First-principles data

alpha-La2W2O9, F-for-O substitution, Wyckoff 2i, at 0.23 0.82 0.09 in direct coordinates
functional: HSE06
remark: further charges may be stable
E(0/+) - E_VBM: 3.86 eV
E_CBM - E(0/+): 0.62 eV

Cs2Ce2ZrSe6 (C2/m)
functional: r2SCAN+rVV10
electron band mass: 1.10 m₀